Simulation summary

## orthorhombic TaNbPd₆ (Pmm2)
r2SCAN results
Ta 5d partial density of states at the Fermi level per eV per Ta atom: 0.78
Nb 4d partial density of states at the Fermi level per eV per Nb atom: 1.04
Pd 4d partial density of states at the Fermi level per eV per Pd atom: 0.22